Computed values

[PBEsol] TaIrCoAl (space group R3m): volume of the unit cell (hexagonal axes) = 168.6 Å³, number of formula units Z = 3, volume per atom = 14.05 Å³
[r2SCAN] PdRhRu12 (space group P2/m): volume of the unit cell (Z = 1) = 191.1 Å³
[MACE-MPA-0 (machine-learned potential)] Ba5BiPO2 (space group Cm): volume of the unit cell = 602.5 Å³, number of formula units Z = 2, volume per atom = 33.47 Å³
[MACE-MPA-0 (machine-learned potential)] CdCu2O3 (space group Pmmn): volume of the unit cell (12 atoms) = 152.0 Å³
[HSE12] MgHg3S4 (space group P-43m): volume of the unit cell = 200.0 Å³, number of atoms in the cell = 8, volume per atom = 25.00 Å³
[r2SCAN+rVV10] GaMoO4 (space group C2/m): volume of the unit cell (Z = 4) = 247.4 Å³
[r2SCAN] Ba3Sn13 (space group Amm2): volume of the unit cell (Z = 2) = 1020 Å³, volume per atom = 31.87 Å³
[PBEsol] Hf2GaN (space group P63/mmc): volume of the unit cell = 121.0 Å³, number of atoms in the cell = 8
[LDA] CuGaSe2 (space group P3m1): volume of the unit cell (Z = 1) = 84.70 Å³, volume per atom = 21.18 Å³
[PET-OMAD-S (machine-learned potential)] Ta9Cu (space group Cmmm): volume of the unit cell = 342.1 Å³, number of atoms in the cell = 20, volume per atom = 17.11 Å³
[PBEsol] Sr2PdAg (space group R3m): volume of the unit cell (hexagonal axes, 12 atoms) = 406.4 Å³, volume per atom = 33.86 Å³
[PBEsol] Sc2HfN3 (space group Immm): volume of the unit cell = 134.2 Å³, number of formula units Z = 2
[r2SCAN] Ni4Al3Si5 (space group R3m): volume of the unit cell (hexagonal axes, Z = 3) = 484.9 Å³, volume per atom = 13.47 Å³
[SevenNet-0 (machine-learned potential)] CrNi3Al2 (space group Cmmm): volume of the unit cell (12 atoms) = 143.9 Å³
[LDA] HfZrNbN2 (space group R3m): volume of the unit cell (hexagonal axes) = 195.2 Å³, number of formula units Z = 3
[r2SCAN] RhCu2Zn (space group I-4m2): volume of the unit cell = 100.2 Å³, number of formula units Z = 2, volume per atom = 12.52 Å³